First-principles data

According to r2SCAN+rVV10, triclinic Al2Si4O10(O2) [No. 2] (at 300 kelvin) has a frequency below which heat is carried (50%) of 110 cm-1 and a frequency below which heat is carried (90%) of 277 cm-1.